| Formula | Space group | Case | Functional | Result |
|---|---|---|---|---|
| Ti₃Ge | Pm3̄n, no. 223 | - | DFT-r2SCAN | reflectance at 589 nm 59.45 %; real part of the complex refractive index at 589 nm 2.362; real part of the complex refractive index at 193 nm 2.222; extinction coefficient at 193 nm 2.368 |
| Ba2AlPbS6 | P4/mmm | - | SCAN+rVV10 | reflectance at 589 nm 14.31 %; real part of the complex refractive index at 589 nm 1.889; extinction coefficient at 589 nm 0.687; real part of the complex refractive index at 193 nm 2.011; extinction coefficient at 193 nm 1.889 |
| IrRb₃H₆ | Fm3̄m, no. 225 | under 3 GPa pressure | HSE06+BSE | reflectance at 589 nm 10.98 %; real part of the complex refractive index at 589 nm 1.991 |
| SnZrS₄ | C2/m, no. 12 | - | rev-vdW-DF2 | reflectance at 589 nm 33.15 %; real part of the complex refractive index at 589 nm 3.078; extinction coefficient at 589 nm 1.337; real part of the complex refractive index at 193 nm 1.887; extinction coefficient at 193 nm 2.474 |
| Al₂PtRu | P4/mmm, no. 123 | - | DFT-r2SCAN | reflectance at 589 nm 48.36 %; real part of the complex refractive index at 589 nm 3.318; extinction coefficient at 589 nm 2.656; real part of the complex refractive index at 193 nm 2.254 |
| SnCdPb₂S₄ | Pmm2, no. 25 | - | DFT-r2SCAN | reflectance at 589 nm 43.39 %; real part of the complex refractive index at 589 nm 4.262; extinction coefficient at 589 nm 1.558; real part of the complex refractive index at 193 nm 1.123; extinction coefficient at 193 nm 1.707 |
| Ga3Al3N5P | Pmm2 | -1.5% uniaxial strain along [010] | TPSS | reflectance at 589 nm 18.45 %; real part of the complex refractive index at 589 nm 2.502; extinction coefficient at 589 nm 0.096; real part of the complex refractive index at 193 nm 2.494; extinction coefficient at 193 nm 1.922 |
| Hf2TaWSi2 | P21/m | 4 + 4 superlattice | DFT-r2SCAN | reflectance at 589 nm 51.96 %; real part of the complex refractive index at 589 nm 3.598; extinction coefficient at 589 nm 2.970; real part of the complex refractive index at 193 nm 2.030; extinction coefficient at 193 nm 2.025 |